| crystal | space group | method | result |
|---|---|---|---|
| MoSeTe | Pmn21 | r2SCAN meta-GGA | cell volume (Z = 2) 129.5 Å³; volume per atom 21.59 Å³ |
| In2LiRu | Fm-3m | DFT-LDA | cell volume 258.6 Å³; number of formula units Z 4 |